Compound & Theory & Result \\
\hline
Mo(110)/Nb$_2$O$_5$(111) & r²SCAN+rVV10 & interface distance d$_{int}$ 1.34 Å \\
NbN(100)/single-layer MoSe$_2$ & r²SCAN+rVV10 & vertical distance between the monolayer and the surface 2.89 Å; WF of the contact 3.13 eV; change in vacuum level upon adsorption of the 2D material 1.03 eV \\
Rh(111)/graphite-structured C(0001) & r²SCAN+rVV10 & interface distance d$_{int}$ 2.24 Å \\
Al(111)/C-terminated Ti$_3$AlC(001) & r²SCAN+rVV10 & interface distance d$_{int}$ 1.87 Å \\